DFT results

r²SCAN+rVV10 gives Br12CdPb5 (space group C2/m, no. 12) a mean Bader atomic volume of lead of 25.3 Å^3, a mean Bader atomic volume of cadmium of 17.3 Å^3 and a mean Bader atomic volume of bromine of 38.5 Å^3.
r²SCAN+U gives CrMo2O8Rb (space group P-3m1, no. 164) a mean Bader atomic volume of rubidium of 25.4 Å^3, a mean Bader atomic volume of chromium of 7.5 Å^3, a mean Bader atomic volume of molybdenum of 11.5 Å^3 and a mean Bader atomic volume of oxygen of 17.7 Å^3.
r2SCAN gives Lu5Si3B (space group P63/mcm) a mean Bader atomic volume of lutetium of 15.3 Å^3, a mean Bader atomic volume of silicon of 29.3 Å^3 and a mean Bader atomic volume of boron of 17.4 Å^3.
r2SCAN gives CoH8Mg2Sr (space group P-3m1, no. 164) a mean Bader atomic volume of strontium of 18.8 Å^3, a mean Bader atomic volume of magnesium of 5.4 Å^3, a mean Bader atomic volume of cobalt of 11.4 Å^3 and a mean Bader atomic volume of hydrogen of 9.0 Å^3.
r²SCAN+rVV10 predicts that C8H19ClGaN (space group P-1, no. 2) has a mean Bader atomic volume of nitrogen of 10.4 Å^3, a mean Bader atomic volume of hydrogen of 6.8 Å^3, a mean Bader atomic volume of gallium of 11.3 Å^3, a mean Bader atomic volume of carbon of 9.0 Å^3 and a mean Bader atomic volume of chlorine of 30.9 Å^3.
r²SCAN+U predicts that Li8Mn2O11Pd2 (space group P1, no. 1) has a mean Bader atomic volume of lithium of 2.9 Å^3, a mean Bader atomic volume of manganese of 7.4 Å^3, a mean Bader atomic volume of palladium of 13.6 Å^3 and a mean Bader atomic volume of oxygen of 12.8 Å^3.
r2SCAN predicts that Mg2PdSi2 (space group P4/mbm, no. 127) has a mean Bader atomic volume of magnesium of 6.1 Å^3, a mean Bader atomic volume of palladium of 24.4 Å^3 and a mean Bader atomic volume of silicon of 23.5 Å^3.
r2SCAN predicts that AsPd5Ta (space group P4/mmm, no. 123) has a mean Bader atomic volume of tantalum of 13.2 Å^3, a mean Bader atomic volume of palladium of 16.6 Å^3 and a mean Bader atomic volume of arsenic of 15.8 Å^3.
r2SCAN predicts that Ta3Nb4Mo4 (space group C2/m) has a mean Bader atomic volume of tantalum of 17.2 Å^3, a mean Bader atomic volume of niobium of 15.9 Å^3 and a mean Bader atomic volume of molybdenum of 18.0 Å^3.
r2SCAN gives BaSr2In2O6 (space group I4/mmm) a mean Bader atomic volume of barium of 23.1 Å^3, a mean Bader atomic volume of strontium of 18.1 Å^3, a mean Bader atomic volume of indium of 13.2 Å^3 and a mean Bader atomic volume of oxygen of 15.9 Å^3.
r²SCAN+rVV10 gives AgBr6Re (space group R-3, no. 148) a mean Bader atomic volume of silver of 19.1 Å^3, a mean Bader atomic volume of rhenium of 14.5 Å^3 and a mean Bader atomic volume of bromine of 30.0 Å^3.
r2SCAN gives Mn3Rh (space group Immm, no. 71) a mean Bader atomic volume of manganese of 12.3 Å^3 and a mean Bader atomic volume of rhodium of 19.1 Å^3.
r2SCAN gives LaLiOS (space group P4/nmm, no. 129) a mean Bader atomic volume of lithium of 3.4 Å^3, a mean Bader atomic volume of lanthanum of 19.8 Å^3, a mean Bader atomic volume of oxygen of 13.1 Å^3 and a mean Bader atomic volume of sulfur of 34.2 Å^3.
r2SCAN gives CoNi2P (space group Pnma, no. 62) a mean Bader atomic volume of cobalt of 10.8 Å^3, a mean Bader atomic volume of nickel of 10.4 Å^3 and a mean Bader atomic volume of phosphorus of 12.2 Å^3.
r2SCAN predicts that Ba4MgTa10O30 (space group Imm2) has a mean Bader atomic volume of barium of 22.8 Å^3, a mean Bader atomic volume of magnesium of 5.2 Å^3, a mean Bader atomic volume of tantalum of 9.0 Å^3 and a mean Bader atomic volume of oxygen of 13.9 Å^3.
r2SCAN predicts that Cu3Sc2Y3 (space group Immm, no. 71) has a mean Bader atomic volume of yttrium of 17.8 Å^3, a mean Bader atomic volume of scandium of 17.7 Å^3 and a mean Bader atomic volume of copper of 27.0 Å^3.
r²SCAN+rVV10 predicts that BiIn2SbTe4 (space group P2/m, no. 10) has a mean Bader atomic volume of bismuth of 27.9 Å^3, a mean Bader atomic volume of indium of 26.0 Å^3, a mean Bader atomic volume of antimony of 27.1 Å^3 and a mean Bader atomic volume of tellurium of 37.3 Å^3.
r2SCAN predicts that AlFe4Ta (space group F-43m, no. 216) has a mean Bader atomic volume of tantalum of 15.5 Å^3, a mean Bader atomic volume of iron of 13.0 Å^3 and a mean Bader atomic volume of aluminum of 9.6 Å^3.
r2SCAN predicts that Ni5PdPt6 (space group Immm) has a mean Bader atomic volume of nickel of 9.9 Å^3, a mean Bader atomic volume of palladium of 13.8 Å^3 and a mean Bader atomic volume of platinum of 16.4 Å^3.
r2SCAN gives AgMnPd6 (space group P4/mmm, no. 123) a mean Bader atomic volume of manganese of 10.7 Å^3, a mean Bader atomic volume of palladium of 15.9 Å^3 and a mean Bader atomic volume of silver of 14.9 Å^3.
r²SCAN+rVV10 predicts that C20H11Br2NO2 (space group P-1, no. 2) has a mean Bader atomic volume of carbon of 10.0 Å^3, a mean Bader atomic volume of hydrogen of 6.6 Å^3, a mean Bader atomic volume of oxygen of 15.0 Å^3, a mean Bader atomic volume of nitrogen of 17.0 Å^3 and a mean Bader atomic volume of bromine of 35.8 Å^3.
r2SCAN gives Cu4SnZn (space group F-43m, no. 216) a mean Bader atomic volume of copper of 12.5 Å^3, a mean Bader atomic volume of zinc of 13.4 Å^3 and a mean Bader atomic volume of tin of 19.0 Å^3.
r2SCAN gives YNbNi2Sn2 (space group Pmn21) a mean Bader atomic volume of yttrium of 15.3 Å^3, a mean Bader atomic volume of niobium of 16.3 Å^3, a mean Bader atomic volume of nickel of 17.2 Å^3 and a mean Bader atomic volume of tin of 25.3 Å^3.
r2SCAN predicts that KCu2TaS4 (space group Ama2) has a mean Bader atomic volume of potassium of 23.7 Å^3, a mean Bader atomic volume of copper of 13.8 Å^3, a mean Bader atomic volume of tantalum of 13.9 Å^3 and a mean Bader atomic volume of sulfur of 31.1 Å^3.
r2SCAN gives PtY2 (space group C2/m, no. 12) a mean Bader atomic volume of yttrium of 22.1 Å^3 and a mean Bader atomic volume of platinum of 34.7 Å^3.
r2SCAN gives CuIrMg3RhY3 (space group P-6, no. 174) a mean Bader atomic volume of yttrium of 16.6 Å^3, a mean Bader atomic volume of magnesium of 7.8 Å^3, a mean Bader atomic volume of rhodium of 36.7 Å^3, a mean Bader atomic volume of iridium of 38.5 Å^3 and a mean Bader atomic volume of copper of 37.7 Å^3.
r2SCAN predicts that TmFe2Ge2 (space group I4/mmm) has a mean Bader atomic volume of thulium of 15.3 Å^3, a mean Bader atomic volume of iron of 13.4 Å^3 and a mean Bader atomic volume of germanium of 19.7 Å^3.
r2SCAN predicts that AgI3O9Pd (space group P-1, no. 2) has a mean Bader atomic volume of silver of 19.9 Å^3, a mean Bader atomic volume of palladium of 16.0 Å^3, a mean Bader atomic volume of iodine of 17.2 Å^3 and a mean Bader atomic volume of oxygen of 14.7 Å^3.
r2SCAN gives La8Zn (space group I4/mmm, no. 139) a mean Bader atomic volume of lanthanum of 34.0 Å^3 and a mean Bader atomic volume of zinc of 32.1 Å^3.
r2SCAN gives Chevrel phase EuMo6S8 a mean Bader atomic volume of europium of 19.5 Å^3, a mean Bader atomic volume of molybdenum of 13.3 Å^3 and a mean Bader atomic volume of sulfur of 23.0 Å^3.
r2SCAN predicts that W2O3(PO4)2 (space group P21/m) has a mean Bader atomic volume of tungsten of 9.0 Å^3, a mean Bader atomic volume of phosphorus of 2.7 Å^3 and a mean Bader atomic volume of oxygen of 15.4 Å^3.
r²SCAN+rVV10 predicts that AuBr3Cs6F2 (space group C2/m, no. 12) has a mean Bader atomic volume of cesium of 38.6 Å^3, a mean Bader atomic volume of gold of 44.5 Å^3, a mean Bader atomic volume of bromine of 46.6 Å^3 and a mean Bader atomic volume of fluorine of 20.5 Å^3.